r2SCAN predicts that Hf2NbSb (P4/mmm) has a bulk resistivity × MFP, basal plane of 16.11 10⁻¹⁶ Ω m² and a ρ0λ along c of 11.88 10⁻¹⁶ Ω m².